Calculated properties

[r²SCAN+rVV10] Sc2S3-type Lu2Se3: isochoric heat capacity (50 K) = 49.5 J/(mol K), isochoric heat capacity (100 K) = 92.5 J/(mol K), isochoric heat capacity (200 K) = 115.0 J/(mol K), isochoric heat capacity (298 K) = 120.0 J/(mol K), isochoric heat capacity (600 K) = 123.5 J/(mol K), isochoric heat capacity (1000 K) = 124.5 J/(mol K)